Within DFT (r2SCAN), tetragonal AgLa$_{5}$Mg$_{4}$ in P4/mmm is found to have an energy above hull (E$_{hull}$) of 6 meV atom⁻¹, an E$_{coh}$ per atom of 3.09 eV per atom, a DOS at the Fermi level of 0.80 per eV per atom, a γ$_{band}$ of 18.9 mJ/(mol K²) and a volumetric mass density of 4.87 g/cm3. Within DFT (r2SCAN), cubic MgPdScZn in F$\bar{4}$3m is found to have an energy above hull (E$_{hull}$) of 18 meV atom⁻¹, an E$_{coh}$ per atom of 3.39 eV per atom, a DOS at the Fermi level of 0.52 per eV per atom, a γ$_{band}$ of 4.92 mJ/(mol K²) and a volumetric mass density of 5.82 g/cm3. Within DFT (r2SCAN), orthorhombic Ga$_{9}$Ir$_{2}$Sr$_{3}$ in Immm is found to have an energy above hull (E$_{hull}$) of 91 meV atom⁻¹, an E$_{coh}$ per atom of 3.73 eV per atom, a DOS at the Fermi level of 0.30 per eV per atom, a γ$_{band}$ of 9.9 mJ/(mol K²), a volumetric mass density of 7.40 g/cm3 and a spin-orbit-corrected formation energy per atom of -0.498 eV per atom. Within r2SCAN+rVV10, rhombohedral CaGaIrSr in R3m is found to have an energy above hull (E$_{hull}$) of 43 meV atom⁻¹, an E$_{coh}$ per atom of 4.17 eV per atom, a DOS at the Fermi level of 0.64 per eV per atom, a γ$_{band}$ of 6.04 mJ/(mol K²), a volumetric mass density of 5.36 g/cm3 and a spin-orbit-corrected formation energy per atom of -0.462 eV per atom. Within DFT (r2SCAN), orthorhombic Mn$_{3}$P$_{2}$Rh in Pmc2$_{1}$ is found to have an energy above hull (E$_{hull}$) of 7 meV atom⁻¹, an E$_{coh}$ per atom of 4.30 eV per atom, a DOS at the Fermi level of 0.47 per eV per atom, a γ$_{band}$ of 6.60 mJ/(mol K²) and a volumetric mass density of 6.81 g/cm3. tetragonal AuCuNi$_{2}$ in I$\bar{4}$m2 was studied in DFT (r2SCAN), where its energy above hull (E$_{hull}$) equals 107 meV atom⁻¹, its E$_{coh}$ per atom equals 4.08 eV per atom, its DOS at the Fermi level equals 1.12 per eV per atom, its γ$_{band}$ equals 10.60 mJ/(mol K²), its volumetric mass density equals 12.53 g/cm3 and its spin-orbit-corrected formation energy per atom equals 0.061 eV per atom. La4CoAl in P21/m was studied in DFT (r2SCAN), where its energy above hull (E$_{hull}$) equals 79 meV atom⁻¹, its E$_{coh}$ per atom equals 4.13 eV per atom, its DOS at the Fermi level equals 0.97 per eV per atom, its γ$_{band}$ equals 13.74 mJ/(mol K²) and its volumetric mass density equals 6.16 g/cm3. IrOCl3 in P42/mnm was studied in r2SCAN+rVV10, where its energy above hull (E$_{hull}$) equals 19 meV atom⁻¹, its E$_{coh}$ per atom equals 3.52 eV per atom, its DOS at the Fermi level equals 0.49 per eV per atom, its γ$_{band}$ equals 5.80 mJ/(mol K²), its volumetric mass density equals 5.19 g/cm3 and its spin-orbit-corrected formation energy per atom equals -0.667 eV per atom. Within DFT (r2SCAN), monoclinic NiY$_{2}$ in C2/m is found to have an energy above hull (E$_{hull}$) of 6 meV atom⁻¹, an E$_{coh}$ per atom of 4.55 eV per atom, a DOS at the Fermi level of 0.85 per eV per atom, a γ$_{band}$ of 6.03 mJ/(mol K²) and a volumetric mass density of 5.34 g/cm3. Within DFT (r2SCAN), tetragonal CaGa$_{2}$Ni$_{2}$ in P4/nmm is found to have an energy above hull (E$_{hull}$) of 50 meV atom⁻¹, an E$_{coh}$ per atom of 3.86 eV per atom, a DOS at the Fermi level of 0.60 per eV per atom, a γ$_{band}$ of 7.05 mJ/(mol K²) and a volumetric mass density of 6.01 g/cm3. Within DFT (r2SCAN), hexagonal AuZn$_{3}$ in P6$_{3}$/mmc is found to have an energy above hull (E$_{hull}$) of 17 meV atom⁻¹, an E$_{coh}$ per atom of 2.12 eV per atom, a DOS at the Fermi level of 0.21 per eV per atom, a γ$_{band}$ of 1.96 mJ/(mol K²), a volumetric mass density of 11.03 g/cm3 and a spin-orbit-corrected formation energy per atom of -0.173 eV per atom. Experiment gives AuZn3 (Pm-3n) a formation enthalpy of -93.8 kJ/mol (298 K). Within DFT (r2SCAN), monoclinic AlCu$_{2}$La$_{2}$ in C2/c is found to have an energy above hull (E$_{hull}$) of 17 meV atom⁻¹, an E$_{coh}$ per atom of 4.13 eV per atom, a DOS at the Fermi level of 0.67 per eV per atom, a γ$_{band}$ of 7.90 mJ/(mol K²) and a volumetric mass density of 6.36 g/cm3.